Calculated properties

- TaNb₅W₄ (P4/mmm): DFT-r2SCAN width of the energy range where the principal components of Re ε differ in sign 0.00 eV, average interband contribution to Im(ε) in the 800–2500 nm range 27